| formula | space group | case | functional | remark | result |
|---|---|---|---|---|---|
| In₂Ag₂Sr | C2/m | - | DFT-r2SCAN | - | Sr 4d contribution to N(EF) in states per eV per Sr atom 0.44; Ag 4d contribution to N(EF) in states per eV per Ag atom 0.046; In 5s contribution to N(EF) in states per eV per In atom 0.058; In 5p contribution to N(EF) in states per eV per In atom 0.49 |
| RhMg₃Sc₄ | P4/mmm | - | DFT-r2SCAN | - | Sc 3d orbital occupancy per atom 2.0; barycentre of the filled part of the Sc 3d band referenced to the Fermi energy -1.30 eV; Rh 4d orbital occupancy per atom 8.4; barycentre of the filled part of the Rh 4d band referenced to the Fermi energy -2.88 eV |
| Sc₂O₂Te | I4/mmm | - | DFT-r2SCAN | without LO-TO splitting | top zone-centre optical mode 561 cm-1 |
| ordered Ga₀.₈₇₅Al₀.₁₂₅P | F4̄3m | negative charge carriers (e⁻) | HSE06 + SOC | - | peak τ-scaled power factor σS²/τ at room temperature 14 ×10¹⁰ W/(m K² s); peak τ-scaled power factor σS²/τ at 600 K 46 ×10¹⁰ W/(m K² s); peak τ-scaled power factor σS²/τ at 900 K 100 ×10¹⁰ W/(m K² s) |